Computed values

[PET-OMat-S (machine-learned potential)] CdZn3S3Se in P3m1: volume of the unit cell = 179.9 Å³, number of formula units Z = 1
[r2SCAN+rVV10] tetragonal manganese monoxide (MnO) in No. 119: volume of the unit cell = 50.48 Å³, number of atoms in the cell = 4, volume per atom = 12.62 Å³
[PBE] CrMoO6 in Cmmm: volume of the unit cell = 675.9 Å³, number of formula units Z = 6
[PBEsol] Zr2GeSiO8 in I-4: volume of the unit cell (24 atoms) = 243.5 Å³
[r2SCAN] Ti4GeC3 MAX phase: volume of the unit cell (Z = 2) = 187.8 Å³
[PBE] BaSr2PbO in P4/mmm: volume of the unit cell (Z = 1) = 150.2 Å³, volume per atom = 30.03 Å³
[r2SCAN+rVV10] rhombohedral Na8Si7O18 in No. 166: volume of the unit cell (hexagonal axes) = 1094 Å³, number of atoms in the cell = 99
[HSEsol] orthorhombic tin monotelluride (SnTe) in No. 62: volume of the unit cell = 248.8 Å³, number of atoms in the cell = 8, volume per atom = 31.10 Å³
[PBEsol] hexagonal Sn2Ni6GeSi in No. 187: volume of the unit cell = 134.6 Å³, number of formula units Z = 1
[BEEF-vdW] orthorhombic PdNb3 in No. 65: volume of the unit cell (8 atoms) = 139.3 Å³
[r2SCAN] hexagonal InHf2B in No. 194: volume of the unit cell (8 atoms) = 151.8 Å³
[r2SCAN] hexagonal WTa2InSe6 in No. 174: volume of the unit cell = 252.6 Å³, number of atoms in the cell = 10
[r2SCAN] monoclinic Rh3ScO6 in No. 7: volume of the unit cell = 825.6 Å³, number of formula units Z = 8
[LDA] akimotoite (magnesium metasilicate) in No. 148: volume of the unit cell (hexagonal axes) = 258.4 Å³, number of atoms in the cell = 30
[r2SCAN] hexagonal Hf5RbN6 in No. 187: volume of the unit cell (12 atoms) = 155.6 Å³, volume per atom = 12.97 Å³
[r2SCAN] W2Al in P-3m1: volume of the unit cell = 46.46 Å³, number of formula units Z = 1
[r2SCAN] rhombohedral In6GaN2As5 in No. 160: volume of the unit cell (hexagonal axes) = 995.4 Å³, number of formula units Z = 3, volume per atom = 23.70 Å³
[PET-OMat-S (machine-learned potential)] tetragonal V2EuLaO8 in No. 119: volume of the unit cell = 365.1 Å³, number of formula units Z = 2
[EAM (force field)] orthorhombic MoW5 in No. 65: volume of the unit cell (12 atoms) = 190.5 Å³
[PBE] RuNiGeSi in P21/m: volume of the unit cell (Z = 2) = 110.1 Å³, volume per atom = 13.77 Å³
[r2SCAN] orthorhombic CdCo2Si in No. 65: volume of the unit cell = 98.75 Å³, number of atoms in the cell = 8
[r2SCAN] cubic Sc2MgTe4 in No. 227: volume of the unit cell = 1775 Å³, number of atoms in the cell = 56
[r2SCAN] Mg3Ti4ReN8 in R-3m: volume of the unit cell (hexagonal axes, 48 atoms) = 460.8 Å³
[MACE-MPA-0+D3(BJ) (machine-learned potential)] rhombohedral bismuth(III) telluride (Bi2Te3) in No. 166: volume of the unit cell (hexagonal axes, 15 atoms) = 508.2 Å³, volume per atom = 33.88 Å³
[r2SCAN+D3(BJ)] C7H8N4Te in P21: volume of the unit cell (Z = 2) = 440.4 Å³
[r2SCAN] Pd9SnSb2 in P4/mmm: volume of the unit cell (Z = 1) = 194.0 Å³, volume per atom = 16.17 Å³
[r2SCAN] Mg2PdZn5 in I4/mmm: volume of the unit cell = 243.5 Å³, number of atoms in the cell = 16, volume per atom = 15.22 Å³
[PET-OMat-S (machine-learned potential)] ScRuFe2O6 in R3: volume of the unit cell (hexagonal axes) = 330.6 Å³, number of atoms in the cell = 30
[PBEsol] cristobalite-type germanium oxide in No. 92 (remark: doubtful): volume of the unit cell (12 atoms) = 178.2 Å³
[r2SCAN+U+rVV10] AgV2Cl8 in C2/m: volume of the unit cell = 591.4 Å³, number of formula units Z = 2, volume per atom = 26.88 Å³
[SevenNet-l3i5 (machine-learned potential)] monoclinic GeZrO4 in No. 11: volume of the unit cell = 143.8 Å³, number of atoms in the cell = 12, volume per atom = 11.98 Å³
[r2SCAN] monoclinic AgAc2LiO4 in No. 4: volume of the unit cell (Z = 2) = 247.7 Å³